Calculated properties

Calculations on AgEr2Pd (#123) with r²SCAN (remark: another spin order may be lower) yield a magnetic moment per formula unit of 5.67 μB.
Calculations on CsCuS3Si (#12) with GGA-PBEsol yield a total magnetization of 0.00 μB per formula unit.
Calculations on AlCoHgRh (#216) with GGA-PBEsol yield a net magnetic moment of 0.19 μB per formula unit.
Calculations on AlRu2Y2 (#127) with r²SCAN yield a total spin moment per formula unit of 0.00 μB.
Calculations on B8 beryllium selenide with r²SCAN yield a net moment per formula unit of 0.00 μB.
Calculations on CCuTi2 (#194) with r²SCAN yield a total magnetic moment per formula unit of 0.47 μB.
Calculations on Au4In9Tb11 (#65) with r²SCAN (remark: 4f moments left out) yield a total spin moment of 0.00 μB/formula unit.
With r2SCAN+rVV10, we obtain for AsBa2BiEu2O (#107) a net moment of 13.98 μB/formula unit.
With r²SCAN, we obtain for AgFeLiNbO5 (#29) a total spin moment of 0.00 μB/formula unit.
Calculations on Heusler FeCo2Ge (Fm-3m) with LAK yield a total magnetic moment of 6.00 μB/formula unit.
With r²SCAN, we obtain for LuThPt2 (Pnma) a net magnetic moment of 0.00 μB per formula unit.
Calculations on barium manganite (#186) with r2SCAN0 (remark: in its own antiferromagnetic order) yield a magnetic moment per formula unit of 0.00 μB.
With r²SCAN, we obtain for N2SSr2 (#141) a total magnetization of 0.00 μB per formula unit.
With PBE+U, we obtain for Co3LiMn4O12 (#204) (remark: another spin order may be lower) a total magnetic moment per formula unit of 20.0 μ_B.
Calculations on CsCuNpSSe2 (#63) with r²SCAN (remark: the magnetic order is undecided) yield a magnetic moment of 3.0 μB per formula unit.
With r²SCAN, we obtain for rock-salt chromium nitride a total magnetic moment of 0.00 μB/formula unit.
Calculations on AgAl5Se8 (#111) with r²SCAN yield a magnetic moment of 0.00 μB per formula unit.
With SOGGA, we obtain for Ni6PtSn (#123) (remark: another spin order may be lower) a total magnetic moment per formula unit of 1.96 μB.
With GGA-PBE, we obtain for Ho5IO12Sr (#1) (remark: 4f moments left out) a net magnetic moment of 0.00 μB per formula unit.
Calculations on RuBiO4 (Cmcm) with LDA yield a magnetic moment of 0.09 μB/formula unit.
With HSE06, we obtain for BiScO3 (R3c) a total magnetic moment per formula unit of 0.00 μ_B.
Calculations on B2FKO3 (#173) with GGA-PBE yield a total magnetic moment of 0.00 μB/formula unit.
With r2SCAN+U, we obtain for Cs4O7V2 (#12) a net moment of 0.00 μB/formula unit.
Calculations on Th4GeAs3 (Pm-3m) with r²SCAN yield a net moment per formula unit of 0.00 μB.
Calculations on NbP4Si2 (#160) with r2SCAN+D4 (remark: the magnetic order is undecided) yield a net magnetic moment of 0.60 μB/formula unit.
With r²SCAN, we obtain for IrSiV (#62) a magnetic moment of 0.00 μB per formula unit.
Calculations on Cl2Sr2Te5 (#63) with r2SCAN+rVV10 yield a net magnetic moment of 0.00 μB per formula unit.
With r²SCAN, we obtain for B2BaNi2O6 (#140) a magnetic moment of 0.00 μB/formula unit.
Calculations on Cl5Cs2FIr (#107) with r2SCAN+D3(BJ) yield a net magnetic moment of 1.00 μB/formula unit.
With r2SCAN+U, we obtain for Gd5O12V2 (#5) a magnetic moment per formula unit of 8.00 μB.
Calculations on AlMoNb2Zr2 (#63) with GGA-PBEsol yield a magnetic moment of 0.00 μB per formula unit.
With r²SCAN, we obtain for CoCu2NiTi4 (#99) (remark: another spin order may be lower) a net magnetic moment of 1.34 μB per formula unit.